## Y2Co12Ni5 in R3m, #160, double counting: fixed, kelvin: 600
PBEsol+DMFT at 600 K with a fixed double counting results
relative DMFT spectral weight of the magnetic ions at the poorer gap edge (taken as 0 for no gap or a gap set by a wide band): 0.0 %

## SrCaZnBiAs in Cmc21, #36
HSE06 with spin-orbit coupling results
bandgap calculated using HSE06 with SOC: 0.26 eV
HSE06 spin-splitting energy ΔE at the VBM: 228 meV
HSE06 Rashba coefficient α_R at the VBM: 2.18 eV Å
fraction of the valence-band-edge spin texture along a single axis (HSE06): 100 %
overall weight of one spin axis in the VB-edge spin texture with the HSE06 hybrid functional: 100 %
HSE06 spin splitting at the conduction band minimum: 74 meV

## La4Yb in R-3m, #166
DFT-LDA results
formation energy from the elements: 0.01 eV/atom

## Rb3Mo2I9 in R3m, #160
r²SCAN+rVV10 results
maximum local moment m_max: 2.28 Bohr magnetons
saturation magnetisation μ_0M_s: 0.12 T

## Ni2RuGa3 in P-3m1, #164
GGA-PBE results
remark: doubtful: it includes the strain energy of another functional's geometry
formation energy from the elements: -0.30 eV/atom

## KGe5P7 in Pmc21, #26
r²SCAN results
clamped-ion dielectric permittivity ε(∞): 6.90

## GaIn2As2Sb in I-4m2, #119
r²SCAN results
formation energy from the elements: -0.30 eV/atom

## WPtGe2 in Fm-3m, #225
PET-MAD-S 1.6 (machine-learned potential) results
wavenumber of the lowest-lying optical phonon at the Brillouin zone centre (negative if imaginary): 127.4 1/cm

## GaB2N2P in P3m1, #156
LAK results
formation energy from the elements: -0.43 eV/atom

## ScIr2Al in Fm-3m, #225
GGA-PBEsol results
atomic volume: 14.7 Å3/atom

## wurtzite CdSe, -2% biaxial strain in the (0001) plane
GGA-PBEsol results
wavenumber of the lowest-lying optical phonon at the Brillouin zone centre (negative if imaginary): 30.79 1/cm
average κ_L at 300 K: 6.195 W m-1 K-1
phonon thermal conductivity κ_ph in the plane normal to c at 300 K: 5.513 W m-1 K-1
c-axis phonon thermal conductivity κ_ph at T = 300 K: 7.559 W m-1 K-1
average lattice thermal conductivity of the isotopically pure crystal at 300 K: 6.359 W m-1 K-1
experimental value: CdSe (hexagonal, P63mc): thermal conductivity 6.9 W/(m K) (single crystal, along c, undoped); unstrained CdSe (hexagonal, P63mc): thermal conductivity 0.09 W/(cm K), or 9 W/(m K); unstrained CdSe (hexagonal, point group 6mm, P63mc): thermal conductivity 6.2 W/(m K) (single crystal, in the basal plane, 293 K)

## CuBe4As3 in Ibca, #73
HSE results
computed E_gap: 1.15 eV

## CuGaF6 in R-3, #148
r²SCAN results
maximum local moment m_max: 1.24 Bohr magnetons
saturation magnetisation μ_0M_s: 0.00 T
energy of the lowest non-ferromagnetic order relative to the ferromagnetic state: -2 meV per magnetic atom

## AlB2N2P in I-4m2, +2.4% biaxial strain in the (001) plane, other dimensions held
PET-MAD-S 1.6 (machine-learned potential) results
elastic strain energy: 14.88 meV atom⁻¹
average in-plane stress (σ_xx + σ_yy)/2 (tensile > 0): 10.12 GPa

## Ca2Sb in I4/mmm
r²SCAN+rVV10 results
formation energy from the elements: -1.07 eV/atom

## tetragonal HfO2, Nb_Hf, 1 in 8
GGA-PBEsol results
remark: doubtful: it includes the strain energy of another functional's geometry
ΔE_sub: 3.64 eV